Simulation summary

Cs<sub>2</sub>Cu<sub>3</sub>IrF<sub>12</sub> (R-3m) was studied in DFT (r2SCAN), where its net magnetization equals 0.11 Bohr magnetons per atom. Y<sub>5</sub>AuZn<sub>2</sub> (I4/mcm) was studied in DFT (r2SCAN), where its average volume per atom equals 25.6 A^3/atom. Within DFT (r2SCAN), huntite-type terbium aluminum borate is found to have a NN B–O separation of 1.37 angstrom, a NN Al–O separation of 1.86 angstrom and a NN Tb–O separation of 2.33 angstrom. Within MACE-MPA-0 (machine-learned potential), WTiO<sub>4</sub> (P2<sub>1</sub>) is found to have a lowest zone-center optical phonon frequency (negative if imaginary) of 88.83 cm⁻¹. The (001) surface of Sr<sub>5</sub>In<sub>3</sub> (I4/mcm) (top layer a half layer of In, then 2 Sr) was studied in DFT (r2SCAN), where its WF equals 2.95 eV. La<sub>3</sub>NTe<sub>3</sub> (C2/m) was studied in r²SCAN and r²SCAN+rVV10, where its frequency of the highest polar LO mode equals 503 cm⁻¹. Within DFT (r2SCAN), Ba-122 (I4/mmm) is found to have a net magnetization of 0.00 Bohr magnetons per atom. Within DFT (PBEsol), HgZn<sub>3</sub>Se<sub>4</sub> (P-43m) (on the lattice of HgZn3S4) is found to have a birefringence Δn (n<sub>e</sub> − n<sub>o</sub>) of 0.000 and a lowest zone-center optical phonon frequency (negative if imaginary) of -32.04 cm⁻¹.